Calculated properties

| Compound | Space group | Functional | Result |
|---|---|---|---|
| rhombohedral ScYGa<sub>2</sub>N<sub>4</sub> | R3m, no. 160 | MACE-MPA-0 (machine-learned potential) | unit cell volume (hexagonal axes, Z = 3) 273.0 Å³ |
| BaLaTiMoO6 | C2/m | r²SCAN | unit cell volume 516.4 Å³; number of formula units Z 4; volume per atom 12.91 Å³ |
| Heusler Au<sub>2</sub>MnAl | - | PBE | unit cell volume (Z = 4) 260.6 Å³; volume per atom 16.29 Å³ |
| cassiterite (SnO<sub>2</sub>) | - | HSE06 | unit cell volume 72.10 Å³; number of formula units Z 2 |